Q: What does DFT (r2SCAN) give for Sr2PdAu3As4 [P-4m2]?
A: The unscreened free-carrier plasma energy ħω_p is 3.85 eV, the minimum unscreened ħω_p over polarizations is 2.60 eV, the lowest plasmon energy ħω_pl is 12.81 eV, the plasmonic figure of merit −ε′/ε″ at 633 nm is 0.14, the solar absorptivity of the opaque material is 46 % and the luminous transmittance of a 10 nm thick film is 44 %.